We ran MACE-MPA-0 (machine-learned potential) on PtNa2C2 (P-3m1, #164) and found that its cell volume V (5 atoms) is 94.51 Å³. We ran EAM (force field) on AlAg8 (I4/mmm, #139) and found that its unit-cell volume is 305.8 Å³ and its number of atoms in the cell is 18. When NiSc (Cmcm, #63) is calculated with r2SCAN, the unit cell volume is 130.5 Å³ and the number of formula units Z is 4. We ran r2SCAN on Hf26C (Im-3m, #229) and found that its volume of the conventional unit cell is 1179 Å³ and its number of atoms in the cell is 54. When Pr5C2Cl9 (P-1, #2) is calculated with r2SCAN+rVV10, the unit cell volume (Z = 2) is 761.0 Å³. When ZnMn2As2 (P-3m1, #164) is calculated with optB88-vdW, the unit cell volume is 90.00 Å³ and the number of atoms in the cell is 5. We ran HSE06 on magnesium sulfide (I-43m, #217) and found that its unit cell volume (Z = 8) is 455.3 Å³. When YTaO4 (P-4m2) is calculated with SevenNet-l3i5 (machine-learned potential), the unit cell volume (Z = 1) is 69.70 Å³.